Computed values

Fe$_{5}$O$_{2}$F$_{8}$ [P2$_{1}$/c] by r2SCAN+U -> mean Bader charge (Fe) 1.76 e, mean Bader charge (O) -1.23 e, mean Bader charge (F) -0.79 e